Computed values

| crystal | space group | case | functional | remark | result |
|---|---|---|---|---|---|
| intermetallic Ca$_{3}$Ag$_{2}$Ga | P4/mmm | - | r2SCAN+SOC | - | calculated energy band gap 0.00 eV |
| cubic zinc sulfide | - | chlorine–sodium complex (Cl$_{S}$–Na$_{Zn}$) | DFT-HSE06 | - | magnetic moment (q = 0) 0 μ_B |
| AgCd$_{2}$GaTe$_{4}$ (silver cadmium gallium telluride) | I$\bar{4}$2m | - | HSE06 with spin-orbit coupling where it matters, over all directions | - | CBM effective mass 0.10 mₑ |
| NdIrH$_{6}$ (neodymium iridium hydride) | R$\bar{3}$m | - | DFT-r2SCAN | - | hole effective mass in the ab plane 0.45 mₑ; hole effective mass along [001] 0.38 mₑ |
| ordered Sc$_{0.5}$Ga$_{0.5}$N | R3m | cell parameters taken from ScAlN$_{2}$ | DFT-PBEsol | - | calculated energy band gap 2.41 eV |
| ordered LiTa$_{0.125}$Nb$_{0.875}$O$_{3}$ | R3 | titanium replacing niobium, 9b site (0.17, 0.83, 0.11) | r2SCAN with HSE06 band edges | further charges may be stable | E$_{ZPL}$ (electron capture, initial charge 0) 3.95 eV; reorganisation energy λ for electron capture by a centre of charge 0 1.25 eV; average phonon energy for electron capture in charge state 0 60 meV; Huang–Rhys factor (lower bound) for electron capture in the 0 charge state 20.9; PL band maximum ħω_max for radiative capture of a CBM electron in charge state 0 2.71 eV |
| Ni4CoAl5 | P4/mmm | - | DFT-PBEsol | - | cell volume per atom 11.6 A^3/atom |
| intermetallic Y$_{2}$Co$_{3}$Ga | P6$_{3}$/mmc | - | DFT-r2SCAN | - | Re ε$_{r}$ at 633 nm wavelength -2.9; imaginary dielectric function ε$_{2}$(633 nm) 23 |
| HfO$_{2}$ (hafnium oxide) | Pca2$_{1}$ | tungsten replacing hafnium | DD-RSH-CAM | further charges may be stable | (4−/−) defect level above the top of the valence band 6.01 eV; (4−/−) defect level below the bottom of the conduction band 1.18 eV |
| F-43m AgI(111)B on R-3c Al2O3(0001) | - | - | r2SCAN+rVV10 with HSE06 band edges | - | hole barrier from AgI into Al$_{2}$O$_{3}$ 0.844 eV; electron barrier from Al$_{2}$O$_{3}$ into AgI -5.08 eV |
| RhSn4 | I41/acd | - | DFT-r2SCAN | - | G 36.0 GPa; Young's modulus E 93.0 GPa; Poisson ratio 0.29; D$_{calc}$ 8.26 g/cm3; incompressibility K 73.7 GPa; A^U 0.12 |
| BaGdCo2O5 | P4/mmm | - | r2SCAN+U | - | unscreened intraband plasma energy 2.57 eV; smallest eigenvalue of the unscreened plasma frequency tensor 0.11 eV; lowest plasmon energy ħω_pl 1.37 eV; optical transparency window width ΔE above the plasmon 0.02 eV; solar absorptance of an opaque sample 76 %; luminous transmittance T$_{lum}$ for a 10 nm thin film 86 % |